Calculated properties

| Compound | Symmetry | Case | Functional | Adsorption energy of intact CO2 (r²SCAN) [eV] |
|---|---|---|---|---|
| MgCu3 | Pm-3m | (111) surface | r2SCAN | -0.83 |